{"formula": "Cs2Li2P2Se6", "sg": "C2/m", "xc": "r2SCAN+rVV10 shifted to the HSE06 gap", "zero-frequency electronic refractive index": 2.16, "electronic dielectric constant": 4.66, "RI at 589 nm": 2.28, "double refraction at long wavelengths": 0.181, "birefringence Δn at 589 nm": 0.224, "direct optical absorption onset E_onset at 1 μm⁻¹ [eV]": 2.95}
{"formula": "AgCo(SO4)2", "sg": "P-1", "xc": "r2SCAN+U shifted to the HSE06 gap", "zero-frequency electronic refractive index": 1.98, "electronic dielectric constant": 3.91, "RI at 589 nm": 2.37, "double refraction at long wavelengths": 0.133, "birefringence Δn at 589 nm": 0.460, "direct optical absorption onset E_onset at 1 μm⁻¹ [eV]": 2.14}
{"formula": "Pb2Fr2O3", "sg": "I2_13, no. 199", "xc": "r2SCAN shifted to the HSE06 gap + spin-orbit coupling", "zero-frequency electronic refractive index": 2.15, "electronic dielectric constant": 4.64, "RI at 589 nm": 2.35, "direct optical absorption onset E_onset at 1 μm⁻¹ [eV]": 2.02, "calculated absorption onset energy minus bandgap [eV]": 0.12, "direct optical absorption onset E_onset at 10 μm⁻¹ [eV]": 3.16}
{"formula": "K3BrCl2", "sg": "P-3m1", "xc": "r2SCAN+rVV10 shifted to the HSE06 gap", "zero-frequency electronic refractive index": 1.57, "electronic dielectric constant": 2.47, "RI at 589 nm": 1.59, "double refraction at long wavelengths": 0.001, "birefringence Δn at 589 nm": 0.001, "Abbe's number": 45}